Computed values

MnIr$_{6}$Al$_{5}$ [Cmmm] by r²SCAN -> average QTAIM charge of Mn 0.97 e, average QTAIM charge of Ir -2.05 e, average QTAIM charge of Al 2.27 e
C$_{4}$H$_{9}$Br$_{2}$NO$_{2}$ [P2$_{1}$2$_{1}$2$_{1}$] by r2SCAN+rVV10 -> average QTAIM charge of C 0.59 e, average QTAIM charge of H 0.23 e, average QTAIM charge of O -1.20 e, average QTAIM charge of N -1.15 e, average QTAIM charge of Br -0.44 e